Computed values

According to DD-RSH-CAM with spin-orbit coupling, AlAsSeZn in No. 160 has a theoretical band-gap energy of 2.78 eV. Experiment gives BiAsO4 (monoclinic, P21/c) a density of 7.14 g/cm³ (298 K). Experiment gives BiAsO4 (phase not stated) a formation enthalpy of -795.21 kJ/mol (298.15 K). According to r2SCAN, BiAsO4 in Cmcm has an E above hull of 12 meV per atom, an atomization energy per atom of 4.17 eV per atom, a mass density of 6.54 g/cm³ and a ΔHf (incl. SOC) of -1.325 eV per atom. At the HSE06+SOC level, p-type conduction in CuGaSTe in No. 9 shows a Seebeck coefficient α for a doping density of 1e+18/cm³ at 300 K of 410 uV/K, a Seebeck coefficient α for a doping density of 1e+19/cm³ at 300 K of 228 uV/K, a Seebeck coefficient α for a doping density of 1e+20/cm³ at 300 K of 114 uV/K and a Seebeck coefficient α for a doping density of 1e+21/cm³ at 300 K of 55 uV/K. At the r2SCAN+SOC level, IrLaO3 in No. 62 (remark: The undoped crystal's own electrons and holes change the coefficient by 10 μV/K or more up to 10¹⁹ per cm³ at 900 K, and the second set's often at heavier doping and lower temperature too. Those values hang on the gap, and on giving electrons and holes the same relaxation time. r2SCAN usually makes a gap too narrow. HSE06 gives these bands a gap of 2.16 eV) shows a ni at 600 K of 2.1e+16 cm^-3 and a ni at 900 K of 1.2e+18 cm^-3. According to r2SCAN, Ir2La5Sn2 in No. 64 has a plasma frequency of 2.15 eV, a root-mean-square Fermi velocity of 2.62 ×10⁵ m/s, a ρ0 × λ of 30.9 ×10⁻¹⁶ Ω m², a minimum unscreened plasma frequency of 1.74 eV, an ωp,max of 2.69 eV and a figure of merit ρλ along the optimal transport axis of 21.9 ×10⁻¹⁶ Ω m². At the r2SCAN level, Am2Ce5O13 in No. 160 shows a ΔHf of -3.58 eV per atom. At the r2SCAN level, Ba5SrPt3 in P2/m shows a ΔHf of -0.72 eV per atom. When Ba2C3CeFO9 (phase not stated) is measured, the refractive index is 1.584 (at 589 nm, least principal value). At the r2SCAN+U and HSE06 level, kukharenkoite Ba2C3CeFO9 shows an electronic part of the relative permittivity (εel) of 2.86, an ionic part of the relative permittivity of 7.03, an optical index n of 1.69, a birefringence magnitude of 0.146, a reflectivity below the band gap of 0.066 and an αel of 19.7 Å³ per formula unit.